lithium niobate-type ZnGeO3, temperature: 300, bands: hse06, carriers: electrons, doping: 19
functional: AMSET (r2SCAN's bands fitted to HSE06's, with spin-orbit coupling)
Seebeck coefficient calculated with AMSET at 300 K and an electron concentration of 10¹⁹ cm⁻³: -109 uV/K
peak n-type thermoelectric power factor S²σ at 300 K from AMSET: 3.5 μW/(cm K²)
peak n-type thermoelectric power factor S²σ at 300 K along the most favorable axis, from AMSET: 3.5 μW/(cm K²)
thermoelectric power factor (PF) anisotropy ratio, best/worst axis, with electron doping optimised for the best axis (AMSET, T = 300 K): 1.0
maximum n-type thermoelectric figure of merit at 300 K for an assumed κL: 0.10

alpha-PbO2-type GeO2, temperature: 300, bands: hse06, carriers: electrons, doping: 19
functional: AMSET (r2SCAN's bands fitted to HSE06's, without spin-orbit coupling)
Seebeck coefficient calculated with AMSET at 300 K and an electron concentration of 10¹⁹ cm⁻³: -109 uV/K
peak n-type thermoelectric power factor S²σ at 300 K from AMSET: 4.5 μW/(cm K²)
peak n-type thermoelectric power factor S²σ at 300 K along the most favorable axis, from AMSET: 4.7 μW/(cm K²)
thermoelectric power factor (PF) anisotropy ratio, best/worst axis, with electron doping optimised for the best axis (AMSET, T = 300 K): 1.1
maximum n-type thermoelectric figure of merit at 300 K for an assumed κL: 0.13